formula	space group	functional	result
tetragonal La2Pd3ZnSi4	P-4m2	r2SCAN meta-GGA	distance to the convex hull 20 meV/atom; atomisation energy per atom 4.89 eV atom⁻¹; electronic DOS g(EF) 0.34 per eV per atom; bare electronic specific heat coefficient γ 8.0 mJ/(mol K²); crystal density 7.00 g/cm³
monoclinic La3MgC	C2/m	r2SCAN meta-GGA	distance to the convex hull 64 meV/atom; atomisation energy per atom 4.34 eV atom⁻¹; electronic DOS g(EF) 0.86 per eV per atom; bare electronic specific heat coefficient γ 10.10 mJ/(mol K²); crystal density 5.26 g/cm³
monoclinic Ba2Ru3B5	C2	r2SCAN meta-GGA	distance to the convex hull 67 meV/atom; atomisation energy per atom 5.72 eV atom⁻¹; electronic DOS g(EF) 0.32 per eV per atom; bare electronic specific heat coefficient γ 7.5 mJ/(mol K²); crystal density 6.91 g/cm³
La4AsTe2S	P2/m	r²SCAN+rVV10	distance to the convex hull 7 meV/atom; atomisation energy per atom 5.53 eV atom⁻¹; electronic DOS g(EF) 0.44 per eV per atom; bare electronic specific heat coefficient γ 8.32 mJ/(mol K²); crystal density 6.26 g/cm³; formation energy with SOC -2.022 eV atom⁻¹
orthorhombic SrZnAl3	Cmcm	r2SCAN meta-GGA	distance to the convex hull 0.0 meV/atom; atomisation energy per atom 3.12 eV atom⁻¹; electronic DOS g(EF) 0.26 per eV per atom; bare electronic specific heat coefficient γ 3.05 mJ/(mol K²); crystal density 3.69 g/cm³
LaPt4ZnAl2	R-3m	r2SCAN meta-GGA	distance to the convex hull 33 meV/atom; atomisation energy per atom 5.45 eV atom⁻¹; electronic DOS g(EF) 0.35 per eV per atom; bare electronic specific heat coefficient γ 6.72 mJ/(mol K²); crystal density 12.23 g/cm³; formation energy with SOC -1.006 eV atom⁻¹
tetragonal Mg3HfIr4	P4/mmm	r2SCAN meta-GGA	distance to the convex hull 9 meV/atom; atomisation energy per atom 5.65 eV atom⁻¹; electronic DOS g(EF) 0.32 per eV per atom; bare electronic specific heat coefficient γ 6.00 mJ/(mol K²); crystal density 13.8 g/cm³; formation energy with SOC -0.628 eV atom⁻¹
tetragonal V5GaSi2	I4/mcm	r2SCAN meta-GGA	distance to the convex hull 37 meV/atom; atomisation energy per atom 4.92 eV atom⁻¹; electronic DOS g(EF) 0.40 per eV per atom; bare electronic specific heat coefficient γ 7.52 mJ/(mol K²); crystal density 5.94 g/cm³
hexagonal Sc2Au	P-62m	r2SCAN meta-GGA	distance to the convex hull 68 meV/atom; atomisation energy per atom 4.47 eV atom⁻¹; electronic DOS g(EF) 0.56 per eV per atom; bare electronic specific heat coefficient γ 3.96 mJ/(mol K²); crystal density 7.36 g/cm³; formation energy with SOC -0.687 eV atom⁻¹
cubic Ba2NiAgZn6	Fm-3m	r2SCAN meta-GGA	distance to the convex hull 117 meV/atom; atomisation energy per atom 2.19 eV atom⁻¹; electronic DOS g(EF) 0.57 per eV per atom; bare electronic specific heat coefficient γ 13.4 mJ/(mol K²); crystal density 6.07 g/cm³
orthorhombic ScZrB4	Immm	r2SCAN meta-GGA	distance to the convex hull 2 meV/atom; atomisation energy per atom 6.74 eV atom⁻¹; electronic DOS g(EF) 0.19 per eV per atom; bare electronic specific heat coefficient γ 2.70 mJ/(mol K²); crystal density 4.88 g/cm³
rhombohedral Ca2Pd3As	R-3m	r2SCAN meta-GGA	distance to the convex hull 74 meV/atom; atomisation energy per atom 4.04 eV atom⁻¹; electronic DOS g(EF) 0.40 per eV per atom; bare electronic specific heat coefficient γ 5.64 mJ/(mol K²); crystal density 6.99 g/cm³
monoclinic Nb2Se	C2/m	r2SCAN meta-GGA	distance to the convex hull 0.0 meV/atom; atomisation energy per atom 5.75 eV atom⁻¹; electronic DOS g(EF) 0.53 per eV per atom; bare electronic specific heat coefficient γ 3.72 mJ/(mol K²); crystal density 7.81 g/cm³
orthorhombic Sr3CuGe2	Pnma	r2SCAN meta-GGA	distance to the convex hull 46 meV/atom; atomisation energy per atom 3.36 eV atom⁻¹; electronic DOS g(EF) 0.59 per eV per atom; bare electronic specific heat coefficient γ 8.34 mJ/(mol K²); crystal density 4.50 g/cm³
hexagonal MgTa2N3	P6_3/mcm	r2SCAN meta-GGA	distance to the convex hull 0.0 meV/atom; atomisation energy per atom 6.74 eV atom⁻¹; electronic DOS g(EF) 0.004 per eV per atom; bare electronic specific heat coefficient γ 0.06 mJ/(mol K²); crystal density 11.6 g/cm³; formation energy with SOC -1.398 eV atom⁻¹
La2Ni3ZnGe4	P-4m2	r2SCAN meta-GGA	distance to the convex hull 7 meV/atom; atomisation energy per atom 4.57 eV atom⁻¹; electronic DOS g(EF) 0.43 per eV per atom; bare electronic specific heat coefficient γ 10.2 mJ/(mol K²); crystal density 7.66 g/cm³
monoclinic KHf2Te4	C2/m	r²SCAN+rVV10	distance to the convex hull 0.0 meV/atom; atomisation energy per atom 4.53 eV atom⁻¹; electronic DOS g(EF) 0.37 per eV per atom; bare electronic specific heat coefficient γ 6.02 mJ/(mol K²); crystal density 6.29 g/cm³; formation energy with SOC -1.046 eV atom⁻¹
orthorhombic Sc2RhSi	Amm2	r2SCAN meta-GGA	distance to the convex hull 118 meV/atom; atomisation energy per atom 5.42 eV atom⁻¹; electronic DOS g(EF) 0.66 per eV per atom; bare electronic specific heat coefficient γ 6.24 mJ/(mol K²); crystal density 5.10 g/cm³
orthorhombic CaLaPd2Ge4	Amm2	r2SCAN meta-GGA	distance to the convex hull 40 meV/atom; atomisation energy per atom 4.47 eV atom⁻¹; electronic DOS g(EF) 0.38 per eV per atom; bare electronic specific heat coefficient γ 7.12 mJ/(mol K²); crystal density 6.82 g/cm³
orthorhombic LaNiZn2Al	Imm2	r2SCAN meta-GGA	distance to the convex hull 112 meV/atom; atomisation energy per atom 3.42 eV atom⁻¹; electronic DOS g(EF) 0.75 per eV per atom; bare electronic specific heat coefficient γ 8.85 mJ/(mol K²); crystal density 6.37 g/cm³
orthorhombic Y2CuAl	Amm2	r2SCAN meta-GGA	distance to the convex hull 58 meV/atom; atomisation energy per atom 4.24 eV atom⁻¹; electronic DOS g(EF) 0.87 per eV per atom; bare electronic specific heat coefficient γ 8.20 mJ/(mol K²); crystal density 4.77 g/cm³
tetragonal Ni4Rh5	I4/mmm	r2SCAN meta-GGA	distance to the convex hull 35 meV/atom; atomisation energy per atom 5.06 eV atom⁻¹; electronic DOS g(EF) 1.00 per eV per atom; bare electronic specific heat coefficient γ 21.15 mJ/(mol K²); crystal density 10.98 g/cm³
orthorhombic CaAgBi	Pnma	r²SCAN+rVV10	distance to the convex hull 10 meV/atom; atomisation energy per atom 3.28 eV atom⁻¹; electronic DOS g(EF) 0.004 per eV per atom; bare electronic specific heat coefficient γ 0.03 mJ/(mol K²); crystal density 7.57 g/cm³; formation energy with SOC -0.618 eV atom⁻¹
orthorhombic SrPdZn2Si	Imm2	r2SCAN meta-GGA	distance to the convex hull 60 meV/atom; atomisation energy per atom 3.19 eV atom⁻¹; electronic DOS g(EF) 0.42 per eV per atom; bare electronic specific heat coefficient γ 4.90 mJ/(mol K²); crystal density 6.08 g/cm³